{"formula": "Mn3Pt2", "sg": "P4/mmm", "case": "+2% uniaxial strain along [100], other dimensions held", "xc": "WC", "remark": "not the ground state; doubtful", "electronic density of states near the Fermi level (within about 0.2 eV) [states/eV per atom]": 0.687, "spin polarization around the Fermi energy [%]": 8.60, "largest atomic spin magnetic moment [Bohr magnetons]": 3.879}
{"formula": "Zr2TiNi3PdAs4", "sg": "Pm", "xc": "r2SCAN + SOC", "remark": "The undoped crystal's own electrons and holes change the coefficient by 10 μV/K or more up to 10²⁰ per cm³ at 300 K, up to 10²¹ at 600 K and up to 10²¹ at 900 K, and the second set's often at heavier doping and lower temperature too. Those values, of which some even have their sign reversed, hang on the overlap, and on giving electrons and holes the same relaxation time. r2SCAN can close a real gap. HSE06 gives these bands no gap", "thermopower S at 300 K (undoped, direction of third-highest electrical conductivity) [μV K⁻¹]": -1, "thermopower S at 600 K (undoped, direction of third-highest electrical conductivity) [μV K⁻¹]": -37, "thermopower S at 900 K (undoped, direction of third-highest electrical conductivity) [μV K⁻¹]": -68}
{"formula": "wurtzite AlAs", "sg": "P63mc", "case": "at 600 K", "xc": "r²SCAN", "median free path of the heat carriers [nm]": 140, "median speed of heat-carrying phonons [km/s]": 3.0, "median relaxation time of heat-carrying phonons [ps]": 39}
{"formula": "monoclinic MgBaB₂O₅", "sg": "No. 5", "xc": "r²SCAN", "bulk modulus B [GPa]": 59}